[r2SCAN+rVV10] Hf3O3N2 in No. 63: volume per atom = 13.8 Å3/atom
[PET-OMat-S (machine-learned potential)] LiCoBa2N in No. 123: G_VRH = 18.01 GPa, Young's modulus (Voigt–Reuss–Hill average) = 47.98 GPa, elastic modulus C11 = 83.08 GPa, elastic modulus C12 = 15.47 GPa, elastic modulus C13 = 15.80 GPa, elastic modulus C33 = 200.5 GPa
[HSE06 with spin–orbit coupling] HfIn2S3 in No. 11, holes: S at carrier concentration 1e+18 cm⁻³ and T = 600 K = -14 uV/K, S at carrier concentration 1e+19 cm⁻³ and T = 600 K = 52 uV/K, S at carrier concentration 1e+20 cm⁻³ and T = 600 K = 126 uV/K
[r²SCAN] Bi2O2Se in I4/mmm (remark: without LO-TO splitting): maximum zone-center phonon frequency (no LO-TO splitting) = 434 cm-1
[HSE] Pb2Ge3C in No. 8: formation energy per atom = 0.62 eV/atom
[r2SCAN+U] CsCdPuCl6 in Imma: distance to the convex hull = 73 meV/atom, ρ = 3.46 g/cm³
[r2SCAN+rVV10] amorphous Hf85Lu9Sr6 oxynitride with 50% N (remark: a learned potential made the glass; this method failed its lab check; its conductivities tend to be low): Allen-Feldman thermal conductivity at 100 K = 0.412 W/m·K, Allen-Feldman thermal conductivity at 150 K = 0.549 W/m·K, Allen-Feldman thermal conductivity at 200 K = 0.655 W/m·K, Allen-Feldman thermal conductivity at 250 K = 0.733 W/m·K, Allen-Feldman thermal conductivity at 400 K = 0.862 W/m·K, Allen-Feldman thermal conductivity at 500 K = 0.902 W/m·K
[r²SCAN] Sc2PSe in No. 166 (remark: metallic, and in good metals electrons carry most of the heat): electronic heat conductivity λe at 300 K by the Wiedemann–Franz–Lorenz law = 41 W/m·K, Pugh's ratio B/G = 1.45, longitudinal wave velocity = 6.52 km s⁻¹, transverse elastic wave velocity vt = 3.91 km s⁻¹, average speed of sound = 4.33 km s⁻¹, characteristic Debye temperature Θ = 478 K, minimum lattice contribution to the thermal conductivity = 1.1 W/m·K
[r2SCAN+U] tetragonal spinel zinc manganese oxide, neutral vacant zinc site, Zn-rich limit: Δμ_tot = 2 μB
[r2SCAN+U] V5Ba5O14 in No. 12: elastic modulus c44 = 36.9 GPa, elastic modulus c55 = 38.8 GPa, elastic modulus c66 = 32.3 GPa, elastic modulus c15 = 4.7 GPa, elastic modulus c25 = -6.5 GPa, elastic modulus c35 = -0.1 GPa
[PBE0] BN in F-43m, C on N's site next to O on N's site (remark: at or just beyond a band edge in HSE06): transition level (0/2-) above Ev = 6.34 eV, transition level (0/2-) below Ec = 0.22 eV
[HSE] ReCa2Na3O6 in No. 12: calculated minimum direct band gap = 1.84 eV
[r²SCAN] Mo7W5 in No. 10: imaginary part of the interband dielectric function at 3 eV = 24, imaginary part of the interband dielectric function at 5 eV = 27
[r²SCAN] BeNaSb in No. 194: largest eigenvalue of κ_lat (r2SCAN, phonon BTE, T = 300 K) = 9.35 W/m·K, lattice thermal conductivity enhancement on isotopic purification at 300 K (r2SCAN) = 0.8 %
[r2SCAN+rVV10] C16H16N2O10Zn in No. 1: distance to the convex hull = 187 meV/atom, E_coh = 4.99 eV/atom, ρ = 1.87 g/cm³
[r²SCAN] Sr2Ir2Ge in Immm: G = 37 GPa, E = 98 GPa
[r²SCAN] Ir5V4Mg in No. 123: 450 nm reflectance = 60 %, 550 nm reflectance = 60 %, 633 nm reflectance = 60 %, 650 nm reflectance = 60 %
[r²SCAN] IrMoNb2 in No. 123: density of states at the Fermi energy = 0.74 per eV per atom
[r²SCAN] LaNiAuSi2 in I-4m2: density of states at the Fermi energy = 0.43 per eV per atom
[r2SCAN+U] NiScGaO4 in Imma: ⟨V_Bader⟩(Ni) = 8.7 Å³, ⟨V_Bader⟩(Sc) = 8.0 Å³, ⟨V_Bader⟩(Ga) = 8.9 Å³, ⟨V_Bader⟩(O) = 12.5 Å³
[HSE] VTaO5 in No. 14, tungsten on the tantalum site, reduced coordinates (0.06, 0.25, 0.36), position 4e (remark: further charges may be stable): donor level (1+/0) above Ev = 3.23 eV, donor level (1+/0) below Ec = 0.37 eV, acceptor level (0/1-) above Ev = 3.55 eV, acceptor level (0/1-) below Ec = 0.06 eV
[r2SCAN with spin–orbit coupling] MnZnMgF6 in No. 163: magnetocrystalline anisotropy constant = -0.14 MJ/m³, magnetocrystalline anisotropy energy = -0.093 meV per magnetic atom
[r²SCAN] In2BaGe6As2 in No. 166: net magnetic moment μ = 0.00 μB/atom
[r2SCAN+rVV10] Ca8As5Cl in No. 82: effective mass of electrons = 0.73 m_e